First-principles data

GeO (Pca2₁) | r2SCAN+rVV10 | total magnetic moment 0.00 μB/formula unit
MgPd2Al2 (P-3m1) | r²SCAN | total magnetic moment 0.00 μB/formula unit
Pd₃Te₂Se₆ (R-3) | r²SCAN | total magnetic moment 0.00 μB/formula unit
Ba2NbO4 (I4/mmm) | r²SCAN | total magnetic moment 0.00 μB/formula unit
SrIn₂GeO₆ (I4₁/acd) | r²SCAN | total magnetic moment 0.00 μB/formula unit
BiCuOS (P4/nmm) | r2SCAN+D4 | total magnetic moment 0.00 μB/formula unit
CoPt₄ (I4/mmm) | r²SCAN | total magnetic moment 3.36 μB/formula unit
Sc₁₂ZrAl₃ (P4/mmm) | r²SCAN | total magnetic moment 2.31 μB/formula unit
K₂BC₃N₃ (Fdd2) | r²SCAN | total magnetic moment 0.00 μB/formula unit
SbTe2 (P-3m1) | r2SCAN+D4 | total magnetic moment 0.00 μB/formula unit
CaCd₉Co₂ (P6/mmm) | GGA-PBE (remark: another spin order may be lower) | total magnetic moment 2.60 μB/formula unit
V₅Ge₂Si (I4/mcm) | r²SCAN | total magnetic moment 0.00 μB/formula unit
Au₄S (P-1) | r2SCAN+rVV10 | total magnetic moment 0.00 μB/formula unit
BaLaCoO₄ (Cm) | r2SCAN+U | total magnetic moment 2.00 μB/formula unit
LiTiSi₂O₆ (C2/c) | PBEsol+U | total magnetic moment 1.0 μB/formula unit
CrFe₂Co₄Pt₉ (P4/mmm) | r²SCAN (remark: the magnetic order is undecided) | total magnetic moment 14.05 μB/formula unit
Cu₂CdSiTeSe₃ (Cm) | HSE06 | total magnetic moment 0.00 μB/formula unit
L12 Fe₃Pd | r²SCAN | total magnetic moment 9.19 μB/formula unit
Pd₄Mn₅ (Immm) | HLE17 (remark: not the ground state) | total magnetic moment 21.66 μB/formula unit
LaAgRuO₄ (Pmc2₁) | r²SCAN (remark: the magnetic order is undecided) | total magnetic moment 2.00 μB/formula unit
Na₃Cr₆Ag₂O₁₂ (P-1) | r²SCAN (remark: another spin order may be lower) | total magnetic moment 17.00 μB/formula unit
NiBi₆I (C2/m) | r2SCAN+rVV10 | total magnetic moment 0.00 μB/formula unit
pyroxene NaMnGe₂O₆ | GGA-PBEsol | total magnetic moment 0.00 μB/formula unit
Na₂ZnSnS₄ (I-42m) | r2SCAN+rVV10 | total magnetic moment 0.00 μB/formula unit